Simulation summary

Q: What does DFT-PBEsol give for Ti4CNF4 (P2/m)?
A: The unit cell volume is 118.4 Å³ and the number of atoms in the cell is 10.

Q: What does DFT (r2SCAN) give for ordered Sc0.6Al0.4N (R-3m)?
A: The unit cell volume (hexagonal axes, 30 atoms) is 303.8 Å³.

Q: What does hybrid DFT (HSE06) give for tetragonal copper chromite (I41/amd)?
A: The unit cell volume is 282.0 Å³ and the number of formula units Z is 4.

Task: estimate the DFT-PBEsol result for CdGaCsCl6 (P312).
Answer: unit cell volume 281.1 Å³ and number of formula units Z 1

Q: What does DFT-PBEsol give for CrMoPt6 (P-6m2)?
A: The cell volume (8 atoms) is 118.0 Å³ and the volume per atom is 14.75 Å³.

Q: What does TM give for strontium selenide (R3m)?
A: The unit cell volume (hexagonal axes) is 367.4 Å³ and the number of formula units Z is 6.

Q: What does DFT (r2SCAN) give for Mn3Co3Ge2Te4 (P-6m2)?
A: The volume of the unit cell is 250.3 Å³ and the number of atoms in the cell is 12.

Q: What does r2SCAN+rVV10 give for strontium nitride iodide (P-3m1)?
A: The unit cell volume is 106.2 Å³ and the number of formula units Z is 1.

Task: estimate the DFT (r2SCAN) result for Fe4Er2CaGe4 (Immm).
Answer: volume of the unit cell 387.6 Å³ and number of atoms in the cell 22

Q: What does r2SCAN+D3(BJ) give for SiP (P-3m1)?
A: The unit cell volume is 81.67 Å³ and the number of atoms in the cell is 4.

Q: What does hybrid DFT (HSE06) give for In2Au3 (P-3m1)?
A: The unit cell volume (Z = 1) is 105.9 Å³.

Q: What does DFT (r2SCAN) give for InIr2Zr (I4/mmm)?
A: The unit cell volume (Z = 2) is 136.7 Å³.

Q: What does DFT-PBEsol give for HgCdSeTe (Pmm2)?
A: The unit cell volume is 125.8 Å³, the number of formula units Z is 1 and the volume per atom is 31.46 Å³.

Q: What does DFT (r2SCAN) give for Co12LaB6 (R-3m) (remark: doubtful)?
A: The volume of the unit cell (hexagonal axes) is 568.9 Å³, the number of formula units Z is 3 and the volume per atom is 9.980 Å³.

Task: estimate the DFT (r2SCAN) result for AgV2La (Pmma).
Answer: volume of the conventional unit cell (48 atoms) 1022 Å³

Task: estimate the DFT-PBEsol result for In2AlN2Sb (Cm).
Answer: unit cell volume 221.8 Å³, number of formula units Z 2 and volume per atom 18.49 Å³

Task: estimate the PBE0 result for hexagonal phosphorus pentoxide.
Answer: unit cell volume (hexagonal axes, 84 atoms) 1536 Å³

Task: estimate the DFT-PBEsol result for In3AlN2PAs (P1).
Answer: volume of the conventional unit cell 150.4 Å³, number of formula units Z 1 and volume per atom 18.81 Å³

Task: estimate the MACE-MPA-0 (machine-learned potential) result for Pb2MgS2Se (Imm2).
Answer: unit cell volume (Z = 2) 303.0 Å³

Q: What does DFT (r2SCAN) give for RuBi2CaO8 (P2/m)?
A: The unit cell volume (12 atoms) is 161.0 Å³.

Task: estimate the DFT (r2SCAN) result for Zn2AlNO2 (Cmc21).
Answer: cell volume V 270.5 Å³ and number of formula units Z 4

Task: estimate the r2SCAN+rVV10 result for InScS2 (R-3m).
Answer: cell volume V (hexagonal axes) 267.2 Å³ and number of atoms in the cell 12

Task: estimate the DFT-PBEsol result for Ga2GeS (R-3m).
Answer: conventional cell volume (hexagonal axes) 216.0 Å³ and number of atoms in the cell 12

Q: What does DFT (r2SCAN) give for NbLiK2O4 (C2/m)?
A: The unit-cell volume (Z = 4) is 538.9 Å³.